r²SCAN+rVV10 run on orthorhombic MgAlPO (Cmc2₁, No. 36) finished: ρ_calc = 2.41 g/cc, E_hull (compound itself excluded from the hull) = 126 meV atom⁻¹, cohesive energy per atom = 4.74 eV/atom